Calculated properties

| Compound | Space group | System | Method | E_form (mid-gap Fermi level, growth conditions favoring the defect) [eV] |
|---|---|---|---|---|
| Al2BiP | I-42d, #122 | Li_{Al} defect | the study of a defect (r2SCAN+rVV10, against HSE06's band edges) | 1.52 |